* orthorhombic B2 La1 Tc1 in No. 38: r2SCAN+rVV10 ΔEf -0.14 eV atom⁻¹
* RbInW2O8 in P-3m1: r²SCAN ΔEf -2.25 eV atom⁻¹
* rhombohedral Hf3 S5 Te1 in No. 146, 2D slab, layer number N = 1: LDA (remark: doubtful: it includes the strain energy of another functional's geometry) ΔEf -1.49 eV atom⁻¹
* hexagonal B2 C1 Nb2 in No. 194: r2SCAN+rVV10 ΔEf -0.69 eV atom⁻¹